DFT results

hexagonal SrPd<sub>3</sub>AuIn (P-6m2) | r2SCAN | bare Drude plasma energy: 4.67 eV | smallest principal Drude plasma energy ħω_p: 3.40 eV | lowest volume plasmon energy E<sub>p</sub>: 7.12 eV | −Re(ε)/Im(ε) at a wavelength of 633 nm: 0.33 | solar absorptance of an opaque sample: 40 % | luminous transmittance of a 10 nm thick film: 31 %